Crystal  Space group  System  Theory  Result
Cd$_2$SnGeAs$_4$  I$\bar{4}$, tetragonal  electrons in the conduction band  HSE06 + SOC  thermopower at 300 K for a doping level of 1e+18 cm⁻³ -106 μV/K; thermopower at 300 K for a doping level of 1e+19 cm⁻³ -34 μV/K
ordered Cd$_{0.8}$Zn$_{0.2}$Te  R3m, rhombohedral  electrons in the conduction band  r2SCAN + SOC  thermopower at 300 K for a doping level of 1e+18 cm⁻³ -204 μV/K; thermopower at 300 K for a doping level of 1e+19 cm⁻³ -68 μV/K; thermopower at 300 K for a doping level of 1e+20 cm⁻³ -19 μV/K